Simulation summary

r²SCAN run on CaCu5 (P6/mmm) finished: volume of the unit cell (Z = 1) = 88.46 Å³, volume per atom = 14.74 Å³
PBEsol run on SrMgTl2Cl6 (R-3) finished: cell volume (hexagonal axes, Z = 3) = 843.3 Å³
PBEsol run on magnesium tantalate (C2/m) finished: unit-cell volume = 222.0 Å³, number of formula units Z = 2
BEEF-vdW run on In6AsP2Sb3 (C2/m) finished: unit cell volume (24 atoms) = 627.9 Å³
PBEsol run on Ag2Sn3 (P6_3/mmc) finished: unit cell volume (10 atoms) = 238.3 Å³
r²SCAN+U run on CuFe4CrO8 (C2/m) finished: unit cell volume = 294.6 Å³, number of atoms in the cell = 28, volume per atom = 10.52 Å³
rev-vdW-DF2 run on SrHgIn2Ge (I4mm) finished: unit-cell volume (10 atoms) = 270.2 Å³
PBEsol run on B2 YIr finished: volume of the unit cell = 38.74 Å³, number of atoms in the cell = 2